First-principles data

crystal & space group & theory & result \\
\hline
Ca2Ni4InSb3 & P-4m2 & DFT-r2SCAN & occupied Sb 5s band centre relative to E_F -10.12 eV; number of electrons in occupied 5p states per Sb atom 4.0; occupied Sb 5p band centre relative to E_F -3.67 eV \\
La-Bi compound LaBi3 & I4/mmm, tetragonal & r2SCAN+rVV10 & occupied Bi 6p band centre relative to E_F -2.53 eV \\
AgBiSn2Te4 (silver bismuth tin telluride) & P2/m, monoclinic & r2SCAN+rVV10 & occupied Sn 5s band centre relative to E_F -6.41 eV; number of electrons in occupied 5p states per Sn atom 2.0; number of electrons in occupied 5s states per Te atom 1.8; occupied Te 5s band centre relative to E_F -11.47 eV; number of electrons in occupied 5p states per Te atom 4.4; occupied Te 5p band centre relative to E_F -3.02 eV \\
SnTe2 (tin telluride) & I4/mmm, tetragonal & r2SCAN+rVV10 & occupied Te 5p band centre relative to E_F -2.54 eV \\
Cu2MgAlTe4 (copper magnesium aluminum telluride) & I-42m, tetragonal & r2SCAN+rVV10 & occupied Te 5p band centre relative to E_F -2.60 eV \\
Ag4S4Sb & Cmcm, orthorhombic & DFT-r2SCAN & occupied S 3p band centre relative to E_F -3.46 eV \\
Hf2AsPS2 & Imm2 & DFT-r2SCAN & occupied P 3p band centre relative to E_F -3.22 eV; number of electrons in occupied 3p states per S atom 4.6; occupied S 3p band centre relative to E_F -3.63 eV \\
S3Sb3Se & P-1, triclinic & r2SCAN+rVV10 & occupied S 3p band centre relative to E_F -3.60 eV \\
La2W2C3 (lanthanum tungsten carbide) & C2/m, monoclinic & DFT-r2SCAN & occupied C 2p band centre relative to E_F -3.43 eV \\
PdSn5As4 (palladium tin arsenide) & I4/mmm, tetragonal & DFT-r2SCAN & occupied As 4s band centre relative to E_F -10.77 eV; number of electrons in occupied 4p states per As atom 3.6; occupied As 4p band centre relative to E_F -3.23 eV \\
Hf2AsSe2 & R-3m & r2SCAN+rVV10 & occupied Se 4p band centre relative to E_F -3.51 eV \\
Cu3SbSe4 & P-43m, cubic & DFT-r2SCAN & occupied Se 4p band centre relative to E_F -3.76 eV \\
BaSr2Al2Sb4 & C2/m & r2SCAN+rVV10 & occupied Sb 5p band centre relative to E_F -2.45 eV \\